First-principles data

compound & symmetry & functional & lowest optical phonon at the zone centre (negative if imaginary) [cm⁻¹] \\
\hline
cubic HfAg$_3$S$_4$ & P$\bar{4}$3m & GGA-PBEsol & 39.14 \\